Task: estimate the DFT-PBEsol result for SnNiLi in P6_3/mmc.
Answer: net moment 0.00 μB per atom

Q: What does r²SCAN+rVV10 give for α-Mg3Bi2 in P-3m1?
A: The density is 5.91 g/cm³, the energy above competing phases is -75 meV/atom and the cohesive energy is 2.42 eV/atom.
Measurements on it find a density of 5.945 g/cm³ (298 K).

Q: What does DFT-r2SCAN give for USeS in P-62m?
A: The largest atomic moment is 1.94 μB, the magnetisation is 0.00 T, the size of the spin polarisation at Fermi level is 0.0 % and the lead of parallel spins over the best other order is -31 meV per magnetic atom.
When USeS (PbCl2 type, Pnma) is measured, the saturation moment per atom is 0.333 μB.

Q: What does DFT-PBE give for TaAgS3 in Cmcm?
A: The density is 6.77 g/cm³, the energy above competing phases is 31 meV/atom, the cohesive energy is 4.65 eV/atom and the states at Fermi level is 0.03 per eV per atom.
When TaAgS3 (phase not stated) is measured, the density is 6.82 g/cm³ (orthorhombic, layered).